crystal	symmetry	theory	unscreened free-electron (Drude) plasma energy [eV]	smallest principal value of unscreened ħω_p [eV]	lowest bulk plasmon energy [eV]	solar absorptance at zero transmittance [%]	visible light transmittance of a 10 nm film [%]	width of the hyperbolic frequency range [eV]
RhSr₂As₂	#12	r²SCAN+rVV10	2.93	1.52	13.23	56	50	0.09